Computed values

We ran r²SCAN+rVV10 on orthorhombic Mg$_2$SiO$_4$ in No. 70 (remark: doubtful: it includes the strain energy of another functional's geometry) and found that its ΔE (vs. Fd$\bar{3}$m phase) is 59.58 meV/atom.